DFT results

Formula, Symmetry, Case, Theory, ⟨d_NN(Ru–Ru)⟩ [angstrom], Mean Ru–Ag NN distance [angstrom], ⟨d_NN(Ag–Ag)⟩ [angstrom]
Ru1−xAgx (x = 0.5), #194, random mixed crystal, DFT (r2SCAN), 2.69, 2.85, 2.79